Computed values

| crystal | space group | system | theory | result |
|---|---|---|---|---|
| Ba8Sn2Ge | C2/m | - | DFT-r2SCAN | states at the Fermi level 0.41 per eV per atom |
| Y2GaSe | #166 | - | DFT-r2SCAN | electrons per atom (filled shells, Se 4p) 4.6; band centre from the Fermi level (filled shells, Se 4p) -4.49 eV |
| Sr6SeS5 | C2/m | at 300 K | r2SCAN+rVV10 | median free path (heat carriers) 68 nm; median speed (heat carriers) 2.6 km/s; median lifetime (heat carriers) 27 ps |
| Ti2V3C4 | #12 | - | DFT-r2SCAN | permittivity at 633 nm (ε1) 3.3; permittivity at 633 nm (ε2) 19 |
| RaYbSi4N7 | P63mc | - | DFT-r2SCAN | mean Bader charge (Ra) 1.51 e; mean Bader charge (Yb) 2.07 e; mean Bader charge (Si) 3.12 e; mean Bader charge (N) -2.30 e |
| Cs8AlO4(011) surface | #72 | - | DFT-r2SCAN | surface energy 0.1 J/m2 |
| TiSi2 (titanium disilicide) | #141 | (114) surface plane | DFT-r2SCAN | surface energy 1.7 J/m2 |
| Ni2PtF8 | #12 | - | r2SCAN+U | bulk over shear modulus 2.65; longitudinal sound speed 4.63 km/s; transverse sound speed 2.32 km/s; mean sound speed 2.60 km/s; Debye temperature 341 K; minimum lattice thermal conductivity 1.0 W/(m K) |
| Sr2BiS4 | Pbam | - | r2SCAN+rVV10 | volume 26 Å³/atom |
| W2FePt | P4/mmm | - | DFT-r2SCAN | energy of formation 0.0 eV/atom |
| Fe8C | #139 | - | DFT-r2SCAN | net moment 2.2 μB/atom |
| TiTaPd2 | #123 | - | DFT-r2SCAN | reflectance (450 nm) 45 %; reflectance (550 nm) 56 %; reflectance (633 nm) 64 %; reflectance (650 nm) 65 % |